## InAgSc2 (P4/mmm)
r2SCAN results
ε_2^inter(3 eV): 8.4
ε_2^inter(5 eV): 11

## Al4Rh5Sc (P4/mmm)
r2SCAN results
ε_2^inter(3 eV): 11
ε_2^inter(5 eV): 8.0

## V6Mo5Ru (Immm)
r2SCAN results
ε_2^inter(3 eV): 26
ε_2^inter(5 eV): 13

## Cu2CaP2 (P4/nmm)
r2SCAN results
ε_2^inter(0.5 eV): 43
ε_2^inter(0.75 eV): 19
ε_2^inter(1 eV): 14
ε_2^inter(1.25 eV): 8.7
ε_2^inter(1.5 eV): 5.4
ε_2^inter(2 eV): 4.0

## InZn8Au6 (R-3)
r2SCAN results
ε_2^inter(0.5 eV): 54
ε_2^inter(0.75 eV): 33
ε_2^inter(1 eV): 21
ε_2^inter(1.25 eV): 16
ε_2^inter(1.5 eV): 17
ε_2^inter(2 eV): 18

## Ta6CN (P-31c)
r2SCAN results
ε_2^inter(3 eV): 18
ε_2^inter(5 eV): 9.8

## ZrSe (Pnma)
r2SCAN results
ε_2^inter(0.5 eV): 26
ε_2^inter(0.75 eV): 25
ε_2^inter(1 eV): 29
ε_2^inter(1.25 eV): 25
ε_2^inter(1.5 eV): 20
ε_2^inter(2 eV): 15

## HfZr2Pd5 (Pbam)
r2SCAN results
ε_2^inter(0.5 eV): 77
ε_2^inter(0.75 eV): 54
ε_2^inter(1 eV): 34
ε_2^inter(1.25 eV): 26
ε_2^inter(1.5 eV): 23
ε_2^inter(2 eV): 15

## Ga2ZnAu2 (P63/mmc)
r2SCAN results
ε_2^inter(3 eV): 12
ε_2^inter(5 eV): 4.5

## TaCoRu2 (P4/mmm)
r2SCAN results
ε_2^inter(3 eV): 27
ε_2^inter(5 eV): 12

## La2Pd4As3Te (P-4m2)
r2SCAN results
ε_2^inter(3 eV): 10
ε_2^inter(5 eV): 8.7

## LaSc5Al3 (P63/mcm)
r2SCAN results
ε_2^inter(3 eV): 14
ε_2^inter(5 eV): 6.2

## Al4Au4Ca (P42/nmc)
r2SCAN results
ε_2^inter(0.5 eV): 91
ε_2^inter(0.75 eV): 63
ε_2^inter(1 eV): 44
ε_2^inter(1.25 eV): 35
ε_2^inter(1.5 eV): 23
ε_2^inter(2 eV): 19

## GaIrB (Cmcm)
r2SCAN results
ε_2^inter(0.5 eV): 20
ε_2^inter(0.75 eV): 22
ε_2^inter(1 eV): 16
ε_2^inter(1.25 eV): 15
ε_2^inter(1.5 eV): 15
ε_2^inter(2 eV): 18

## HfPdAl (P-62m)
r2SCAN results
ε_2^inter(0.5 eV): 9.0
ε_2^inter(0.75 eV): 32
ε_2^inter(1 eV): 35
ε_2^inter(1.25 eV): 30
ε_2^inter(1.5 eV): 29
ε_2^inter(2 eV): 27

## Sc4C2TeSe (P-6m2)
r2SCAN results
ε_2^inter(3 eV): 7.4
ε_2^inter(5 eV): 8.9

## NbHf3Sc2N6 (C2/m)
r2SCAN results
ε_2^inter(3 eV): 1.6
ε_2^inter(5 eV): 5.4

## InCuPdMg (F-43m)
r2SCAN results
ε_2^inter(0.5 eV): 33
ε_2^inter(0.75 eV): 6.5
ε_2^inter(1 eV): 2.6
ε_2^inter(1.25 eV): 1.4
ε_2^inter(1.5 eV): 0.85
ε_2^inter(2 eV): 1.6

## Ga6Zn2Ca (P4/mmm)
r2SCAN results
ε_2^inter(0.5 eV): 119
ε_2^inter(0.75 eV): 70
ε_2^inter(1 eV): 65
ε_2^inter(1.25 eV): 67
ε_2^inter(1.5 eV): 50
ε_2^inter(2 eV): 33

## Zr2CTe (R3m)
r2SCAN results
ε_2^inter(0.5 eV): 17
ε_2^inter(0.75 eV): 35
ε_2^inter(1 eV): 27
ε_2^inter(1.25 eV): 25
ε_2^inter(1.5 eV): 19
ε_2^inter(2 eV): 14

## AlInCa3 (Cmcm)
r2SCAN results
ε_2^inter(0.5 eV): 34
ε_2^inter(0.75 eV): 31
ε_2^inter(1 eV): 24
ε_2^inter(1.25 eV): 22
ε_2^inter(1.5 eV): 15
ε_2^inter(2 eV): 9.7

## ordered Sc3Ga0.5Al0.5 (P4/mmm)
r2SCAN results
ε_2^inter(3 eV): 8.5
ε_2^inter(5 eV): 7.9

## Au2Ag3Pd3 (Immm)
r2SCAN results
ε_2^inter(0.5 eV): 35
ε_2^inter(0.75 eV): 33
ε_2^inter(1 eV): 31
ε_2^inter(1.25 eV): 27
ε_2^inter(1.5 eV): 20
ε_2^inter(2 eV): 14

## Sn2Ba2Ge (C2/m)
r2SCAN results
ε_2^inter(3 eV): 14
ε_2^inter(5 eV): 6.1

## LaBe3P3 (Pnma)
r2SCAN results
ε_2^inter(0.5 eV): 2.7
ε_2^inter(0.75 eV): 2.6
ε_2^inter(1 eV): 2.1
ε_2^inter(1.25 eV): 1.9
ε_2^inter(1.5 eV): 3.1
ε_2^inter(2 eV): 3.5

## As8Se9 (R-3m)
r2SCAN+rVV10 results
ε_2^inter(3 eV): 29
ε_2^inter(5 eV): 4.6

## Sr3In4 (Immm)
r2SCAN results
ε_2^inter(3 eV): 8.4
ε_2^inter(5 eV): 4.1

## ordered BaMg0.5Zn1.5 (Cmcm)
r2SCAN results
ε_2^inter(3 eV): 11
ε_2^inter(5 eV): 2.8

## BaNiSn2 (R-3m)
r2SCAN results
ε_2^inter(3 eV): 11
ε_2^inter(5 eV): 9.1

## AgRh5Y2Ge2 (P4/mbm)
r2SCAN results
ε_2^inter(0.5 eV): 47
ε_2^inter(0.75 eV): 35
ε_2^inter(1 eV): 31
ε_2^inter(1.25 eV): 26
ε_2^inter(1.5 eV): 30
ε_2^inter(2 eV): 24

## RuNpBa2O6 (Fm-3m)
r2SCAN+U results
ε_2^inter(3 eV): 0.72
ε_2^inter(5 eV): 4.5

## In2PdSc6 (P-62m)
r2SCAN results
ε_2^inter(3 eV): 10
ε_2^inter(5 eV): 6.6